* La2YAs2 in P4/mbm, no. 127: r2SCAN Weiss temperature 63 K
* AgHfSi2O7 in C2, no. 5: r2SCAN Weiss temperature -23 K
* LiAgTcBr6 in P-31c, no. 163: r2SCAN+rVV10 Weiss temperature -55 K
* C7H6CuMo2N4O7 in P-1, no. 2: r2SCAN+rVV10 Weiss temperature -89 K